Simulation summary

Within r2SCAN meta-GGA, NbRuP (Pnma, No. 62) is found to have a volume of the unit cell (12 atoms) of 169.1 Å³. Hg2ZnSeTe2 (I-4m2) was studied in r2SCAN meta-GGA, where its unit cell volume equals 373.5 Å³ and its number of atoms in the cell equals 12. KNaTi2Te4 (P2/c) was studied in r2SCAN meta-GGA, where its volume of the unit cell equals 460.6 Å³, its number of formula units Z equals 2 and its volume per atom equals 28.79 Å³. Within DFT-LDA, InGaN2 (P3m1, No. 156) is found to have a volume of the unit cell of 51.97 Å³ and a number of formula units Z of 1. WPdNi2Ge2 (P4mm, No. 99) was studied in r²SCAN+rVV10, where its unit cell volume (6 atoms) equals 80.53 Å³ and its volume per atom equals 13.42 Å³. Within PBE+D3(BJ), ordered ZnSn0.5Si0.25Ge0.25N2 (P1, No. 1) is found to have a unit cell volume (16 atoms) of 197.1 Å³. Li2O (Pnma) was studied in r2SCAN meta-GGA, where its cell volume equals 90.72 Å³ and its number of atoms in the cell equals 12. Within PBE+D3, GaAlNAs (P3m1, No. 156) is found to have a cell volume (Z = 1) of 66.98 Å³ and a volume per atom of 16.74 Å³. Within DFT-LDA, SnPtS3Te (P3m1) is found to have a conventional cell volume (Z = 1) of 127.3 Å³. Within PET-OMAD-S (machine-learned potential), Hg2InVAs4 (I-4, No. 82) is found to have a cell volume of 413.7 Å³, a number of formula units Z of 2 and a volume per atom of 25.86 Å³. cubic CsCdCl3 (Pm-3m, No. 221) was studied in LAK, where its conventional cell volume equals 148.7 Å³ and its number of atoms in the cell equals 5. Within r2SCAN meta-GGA, Sc4SbSe2S (P2/m) is found to have a unit cell volume of 168.0 Å³, a number of atoms in the cell of 8 and a volume per atom of 21.00 Å³. CaLu2O4 (Fd-3m, No. 227) was studied in HSE06 hybrid DFT, where its cell volume equals 843.9 Å³, its number of formula units Z equals 8 and its volume per atom equals 15.07 Å³. Within r2SCAN meta-GGA, YNi2Au3 (F-43m) is found to have a unit cell volume (192 atoms) of 3172 Å³. Within r2SCAN meta-GGA, BaCd4Al12TeSe8S12 (Fmm2, No. 42) is found to have a volume of the unit cell (Z = 4) of 3829 Å³. Within r2SCAN meta-GGA, Sc6O5 (C2/m, No. 12) is found to have a unit-cell volume of 265.9 Å³, a number of formula units Z of 2 and a volume per atom of 12.09 Å³.